r2SCAN+rVV10 gives NbTaCo (space group Imma, No. 74) a volume of 15.5 Å³/atom.
r²SCAN gives the Sb(3d) photoemission peak of wurtzite-derived Mg2SbN3 (reference: antimony, in space group 166) a binding energy from the valence band top of 528.34 eV, a binding energy shift of 0.14 eV, an initial state part of the shift of -1.24 eV and a screening part of the shift of 1.39 eV.